First-principles data

HSE06+D3 gives monoclinic AuRuF7 (P21/m) a conventional cell volume of 287.6 Å³ and a number of atoms in the cell of 18.
PBE+D3(BJ) gives monoclinic HfSn2S6 (C2/m) a volume of the unit cell (18 atoms) of 403.4 Å³ and a volume per atom of 22.41 Å³.
DFT-r2SCAN predicts that orthorhombic Mg2CdPt3Zn2 (Immm) has a conventional cell volume of 249.0 Å³, a number of atoms in the cell of 16 and a volume per atom of 15.56 Å³.
r2SCAN+U+rVV10 gives trigonal CsW3Br3Cl4 (P-31c) a volume of the unit cell (Z = 4) of 1285 Å³ and a volume per atom of 29.20 Å³.
DFT-PBEsol gives defect chalcopyrite CdAl2Se4 a unit-cell volume of 353.7 Å³ and a number of atoms in the cell of 14.
DFT-r2SCAN predicts that hexagonal ScPtGa (P-62m) has a unit cell volume (Z = 3) of 155.2 Å³.
MACE-MPA-0 (machine-learned potential) gives cubic Ti4Mn4Co4Sn3Ge (P-43m) a cell volume V (16 atoms) of 223.1 Å³ and a volume per atom of 13.94 Å³.
DFT-HSE06 gives hexagonal Ba2Ag8ZnHg (P-6m2) a volume of the conventional unit cell of 282.3 Å³ and a number of formula units Z of 1.
DFT-r2SCAN predicts that cubic ScPt2In (Fm-3m) has a cell volume of 281.9 Å³, a number of formula units Z of 4 and a volume per atom of 17.62 Å³.
SevenNet-l3i5 (machine-learned potential) predicts that wolframite-type ScTaO4 (P2/c) has a conventional cell volume of 143.8 Å³, a number of atoms in the cell of 12 and a volume per atom of 11.99 Å³.
PBE+U predicts that hexagonal EuV6Sn6 (P6/mmm) has a conventional cell volume of 248.3 Å³ and a number of formula units Z of 1.
DFT-r2SCAN gives tetragonal GaAl2N3 (I4/mmm) a volume of the unit cell (Z = 2) of 103.6 Å³ and a volume per atom of 8.637 Å³.
DFT-PBEsol predicts that orthorhombic Cs2PtBr3F3 (Fmm2) has a unit cell volume of 1022 Å³ and a number of atoms in the cell of 36.
DFT-PBEsol predicts that hexagonal Rb3P (P6/mmm) has a unit cell volume of 211.5 Å³, a number of formula units Z of 1 and a volume per atom of 52.89 Å³.
PET-OMAD-S (machine-learned potential) gives ω-Nb (P6/mmm) a cell volume (3 atoms) of 53.59 Å³ and a volume per atom of 17.86 Å³.
AM05 predicts that MgRuNi2C (P4/mmm) has a cell volume (5 atoms) of 56.93 Å³ and a volume per atom of 11.39 Å³.